Computed values

1. sinoite (Si2N2O), B–vacancy defect pair (B_Si–Va_O): r2SCAN lowest energy found relative to the nearest-neighbour configuration for defects 3.34 Å apart in charge state +1 2.83 eV, lowest energy found relative to the nearest-neighbour configuration for defects 3.69 Å apart in charge state +1 2.71 eV, lowest energy found relative to the nearest-neighbour configuration for defects 3.76 Å apart in charge state +1 2.81 eV, lowest energy found relative to the nearest-neighbour configuration for defects 4.0 Å apart in charge state +1 2.69 eV
2. diamond (C), Si–Sn defect pair (Si_C–Sn_C): r2SCAN lowest energy found relative to the nearest-neighbour configuration for defects 2.52 Å apart in charge state 0 -3.76 eV, lowest energy found relative to the nearest-neighbour configuration for defects 2.95 Å apart in charge state 0 -3.82 eV, lowest energy found relative to the nearest-neighbour configuration for defects 3.56 Å apart in charge state 0 -3.52 eV
3. bixbyite In2O3 [Ia-3], F on O's site next to Mo on In's site: r2SCAN lowest energy found relative to the nearest-neighbour configuration for defects 3.83 Å apart in charge state +4 -0.17 eV, lowest energy found relative to the nearest-neighbour configuration for defects 4.03 Å apart in charge state +4 -0.26 eV, lowest energy found relative to the nearest-neighbour configuration for defects 4.28 Å apart in charge state +4 -0.31 eV, lowest energy found relative to the nearest-neighbour configuration for defects 4.3 Å apart in charge state +4 -0.33 eV, lowest energy found relative to the nearest-neighbour configuration for defects 4.31 Å apart in charge state +4 -0.24 eV, lowest energy found relative to the nearest-neighbour configuration for defects 4.34 Å apart in charge state +4 -0.16 eV
4. wurtzite GaN [P63mc], Cd–vacancy defect pair (Cd_Ga–Va_Ga): r2SCAN (remark: Cd_Ga–v_Ga(-4) may not be converged; Cd_Ga–v_Ga can rearrange into a lower defect) lowest energy found relative to the nearest-neighbour configuration for defects 4.5 Å apart in charge state -4 -0.54 eV
5. diamond-cubic Ge [Fd-3m], Ga–S defect pair (Ga_Ge–S_Ge): r2SCAN lowest energy found relative to the nearest-neighbour configuration for defects 4.01 Å apart in charge state +1 0.54 eV, lowest energy found relative to the nearest-neighbour configuration for defects 4.71 Å apart in charge state +1 0.64 eV, lowest energy found relative to the nearest-neighbour configuration for defects 5.68 Å apart in charge state +1 0.68 eV
6. monoclinic ZrO2, Ca–Ti defect pair (Ca_Zr–Ti_Zr): r2SCAN lowest energy found relative to the nearest-neighbour configuration for defects 4.56 Å apart in charge state -2 0.25 eV
7. zinc-blende GaP [F-43m], Mg–S defect pair (Mg_Ga–S_P): r2SCAN lowest energy found relative to the nearest-neighbour configuration for defects 4.52 Å apart in charge state 0 0.56 eV
8. wurtzite ZnO [P63mc], Cl on O's site next to N on O's site: r2SCAN lowest energy found relative to the nearest-neighbour configuration for defects 4.56 Å apart in charge state 0 0.11 eV
9. m-HfO2, C–Nb defect pair (C_O–Nb_Hf): r2SCAN lowest energy found relative to the nearest-neighbour configuration for defects 3.84 Å apart in charge state -1 1.22 eV, lowest energy found relative to the nearest-neighbour configuration for defects 4.02 Å apart in charge state -1 1.26 eV, lowest energy found relative to the nearest-neighbour configuration for defects 4.24 Å apart in charge state -1 1.27 eV, lowest energy found relative to the nearest-neighbour configuration for defects 4.36 Å apart in charge state -1 1.32 eV, lowest energy found relative to the nearest-neighbour configuration for defects 4.45 Å apart in charge state -1 1.24 eV, lowest energy found relative to the nearest-neighbour configuration for defects 4.49 Å apart in charge state -1 1.09 eV
10. α-Al2O3, N–Zr defect pair (N_O–Zr_Al): r2SCAN lowest energy found relative to the nearest-neighbour configuration for defects 3.22 Å apart in charge state 0 0.27 eV, lowest energy found relative to the nearest-neighbour configuration for defects 3.43 Å apart in charge state 0 0.29 eV, lowest energy found relative to the nearest-neighbour configuration for defects 3.56 Å apart in charge state 0 0.57 eV, lowest energy found relative to the nearest-neighbour configuration for defects 3.86 Å apart in charge state 0 0.59 eV, lowest energy found relative to the nearest-neighbour configuration for defects 4.16 Å apart in charge state 0 0.63 eV, lowest energy found relative to the nearest-neighbour configuration for defects 4.33 Å apart in charge state 0 0.61 eV